Simulation summary

Calculations on MgTi4O8 in F-43m with r2SCAN yield a bulk modulus of 143 GPa.
Calculations on a (110)-oriented surface of cesium yttrium pyrophosphate in P2_1/c, #14 (O termination above CsO and Cs) with r2SCAN yield a computed gap at face of 4.97 eV.